Simulation summary

[r2SCAN meta-GGA] orthorhombic Y3Cu2Al9 in Immm, no. 71: average interband dielectric loss factor ε″ over the 800–2500 nm band = 43
[PET-MAD-S 1.6 (machine-learned potential)] tetragonal Ba2Au3Sn4As in P-4m2, no. 115: lowest optical-branch frequency at the BZ center (negative for an imaginary mode) = 37.97 1/cm
[r2SCAN meta-GGA] triclinic ordered CuIn0.5Al0.5Se1.5S0.5 in P1, no. 1 (remark: signs depend on the cell's orientation): piezoelectric stress constant (e21) = 0.00 C/m2, piezoelectric stress constant (e22) = -0.01 C/m2, piezoelectric stress constant (e23) = -0.03 C/m2, piezoelectric stress constant (e24) = 0.01 C/m2, piezoelectric stress constant (e25) = 0.13 C/m2, piezoelectric stress constant (e26) = 0.03 C/m2
[r2SCAN meta-GGA] YZn17Al in R3m: N_4d(E_F) of Y in states/(eV·Y atom) = 0.55, N_3d(E_F) of Zn in states/(eV·Zn atom) = 0.006, N_3p(E_F) of Al in states/(eV·Al atom) = 0.38
[SevenNet-0 (machine-learned potential)] orthorhombic Ti2FeCoNi2GaAl in Pmm2, no. 25, 1 + 1 superlattice: Debye temperature derived from elastic moduli = 304.3 K
[PET-OMAD-S (machine-learned potential)] monoclinic Hg3AsCl3 in Pm, no. 6 (remark: without LO-TO splitting): highest phonon wavenumber at q = 0 (without LO–TO splitting) = 262 1/cm
[r2SCAN meta-GGA] Sr2Cu2ZnO2Se2 in I4/mmm: main Raman peak position = 99 1/cm, % of total integrated Raman intensity in the dominant peak = 50, scattering efficiency of the strongest Raman-active phonon = 670 ×10⁻⁹ per cm per sr, total Raman scattering efficiency S = 1300 ×10⁻⁹ per cm per sr, mean optical dielectric constant = 6.51
[HSE06 hybrid DFT] stillwellite-type LaSiBO5 in P3_121, no. 152: calculated lowest direct bandgap = 7.10 eV, calculated band gap with SOC = 7.05 eV
[r2SCAN meta-GGA] monoclinic La2Nb2N3 in C2/m, no. 12: ΔH_f = -1.3 eV per atom
[DFT (PBEsol)] V2Fe4BeSi in P4/mmm, (113) surface, no spin: surface energy γ = 3.5 J/m^2
[r2SCAN meta-GGA] rhombohedral V2RhC in R-3m, no. 166: electrical resistivity at 300 K = 25 μΩ cm
[r²SCAN+U] KNa2FeO3 in Pnma, (001) surface, ending in 2 Na over O: vertical relaxation of surface sodium (negative towards the centre of the slab) = -0.12 Å
[PET-OMAD-S (machine-learned potential)] monoclinic Sr6SeTe5 in C2/m, no. 12: cell volume per atom = 35 Å3/atom
[r²SCAN+U] NH4VP2O7 in P21/c: electron effective mass m* = 9.30 m_0
[HSE06 hybrid DFT] tetragonal SnO, vacancy-mediated nitrogen diffusion on the oxygen sublattice, 1+ charge state: migration barrier within the (0 0 1) plane = 1.20 eV, highest solute-jump saddle-point energy E_sp = 1.20 eV
[r2SCAN meta-GGA] tetragonal Ba12Sr3In in P4/mmm, no. 123: nearest-neighbour Ba–Ba distance = 3.97 Å, distance between the nearest barium and indium atoms = 3.97 Å, distance between the nearest barium and strontium atoms = 4.23 Å